Calculated properties

Task: estimate the PET-MAD-S 1.6+D3(BJ) (machine-learned potential) result for magnesium hexafluorostannate (MgSnF₆) (space group R-3) (remark: doubtful: it relaxed to a cell whose proportions differ from the given one's by over 8%).
Answer: formation energy -3.20 eV/atom

Q: What does PET-MAD-S 1.6 (machine-learned potential) give for Pb₅CdSe₃S₃ (space group P4/mmm)?
A: The formation energy is -0.67 eV/atom.

Task: estimate the HSE06 result for PbSn₂ZnSe₄ (space group P4mm) (remark: doubtful: it includes the strain energy of another functional's geometry).
Answer: formation energy -0.42 eV/atom

Task: estimate the r²SCAN result for a sheet of OsTlOCl4 (space group C2/m) (1 layer) (remark: doubtful: it includes the strain energy of another functional's geometry).
Answer: formation energy -0.91 eV/atom

Q: What does rVV10 give for C8O4S2 (space group Pnnm)?
A: The formation energy is -0.19 eV/atom.

Q: What does r²SCAN give for VIr₃ (space group Pmmn)?
A: The formation energy is -0.50 eV/atom.

Task: estimate the r²SCAN result for Hf₃Pd₄In (space group P4/mmm).
Answer: formation energy -0.64 eV/atom

Q: What does vdW-DF2 give for ZrAu₂Al (space group P6₃/mmc)?
A: The formation energy is -0.47 eV/atom.